DFT results

Within vdW-DF-cx, SnVO4 (I4_1md, No. 109) is found to have a unit cell volume (24 atoms) of 269.4 Å³.
Within PBE, wurtzite ZnO (P63mc) is found to have a unit cell volume (Z = 2) of 49.34 Å³.